Al6PAs3Sb2 (Pmm2), neutral aluminum-site vacancy (V_Al) (site 1 of 6), supercell of 24 atoms by SCAN => calculated maximum bandgap in the neighbourhood of the Fermi energy 0.982 eV, calculated HOMO-LUMO gap 0.000 eV
BiSbSe2Te (R3m) by r²SCAN+D3(BJ) => calculated maximum bandgap in the neighbourhood of the Fermi energy 0.794 eV, calculated HOMO-LUMO gap 0.794 eV; vs experimental value: BiSbSe2Te (phase not stated): band gap = 0.3 eV (single crystal, approximate, bulk gap of topological insulator)
GaIn3O6 (R3), neutral indium-site vacancy (V_In) (site 1 of 3), supercell of 40 atoms by r²SCANh => calculated maximum bandgap in the neighbourhood of the Fermi energy 1.747 eV, calculated HOMO-LUMO gap 0.525 eV, net spin magnetization integrated over the cell 3 μ_B, maximum local spin moment 0.619 μ_B
Mg2SnS3 (Immm), neutral sulfur-site vacancy (V_S) (site 2 of 2), supercell of 30 atoms by HSE => calculated maximum bandgap in the neighbourhood of the Fermi energy 0.696 eV, calculated HOMO-LUMO gap 0.696 eV